Calculated properties

LiScAu (Cmcm), (110) surface | r2SCAN+rVV10 | work function φ 2.69 eV
Co2ThPaO8 (No. 119) | r2SCAN+U | splitting between the top valence band and the next same-spin band 0.13 eV
LuNiPd3In (R3m) | DFT-r2SCAN | N(E) within ~0.2 eV of EF 0.562 states/eV per atom
MgAl2SnO6 (No. 146), +1.5% biaxial (0001) strain at constant perpendicular cell length | DFT-PBEsol | strain energy Es 6.839 meV per atom | average in-plane stress (tensile positive) 7.241 GPa
Rb2UO2Cl4·2H2O (No. 2), (1-10) surface plane, O-terminated, with H beneath | DFT-r2SCAN | perpendicular relaxation of the outermost oxygen atoms away from the slab's central plane -0.17 Å
TaNb5Te12 (C2/m) | r2SCAN+rVV10 | Bader volume averaged over Ta sites 15.7 Å3 | Bader volume averaged over Nb sites 15.5 Å3 | Bader volume averaged over Te sites 33.4 Å3
Zr3NbAl12 (No. 99) | DFT-r2SCAN | CIE L* 79 | CIELAB red-green coordinate a* 0.00 | CIELAB b* 2 | C* 2
Y3AlN (No. 221) | DFT-r2SCAN | mass per unit volume 4.71 g/cm^3 | energy relative to competing phases -74 meV per atom | cohesion energy 5.21 eV atom⁻¹ | Fermi-level density of states 0.40 per eV per atom